Simulation summary

CaAu2Sb (Pmmm) by r2SCAN meta-GGA → energy above the ground-state hull 95 meV per atom, atomization energy per atom 3.47 eV/atom, density of states at the Fermi level 0.21 per eV per atom, unrenormalised electronic heat capacity coefficient 2.00 mJ/(mol K²), mass per unit volume 9.90 g cm⁻³, formation energy per atom including spin-orbit coupling -0.596 eV/atom
tetragonal MnPd₇P₂ (I4/mmm) by r2SCAN meta-GGA → energy above the ground-state hull 16 meV per atom, atomization energy per atom 4.38 eV/atom, density of states at the Fermi level 0.41 per eV per atom, unrenormalised electronic heat capacity coefficient 9.6 mJ/(mol K²), mass per unit volume 9.50 g cm⁻³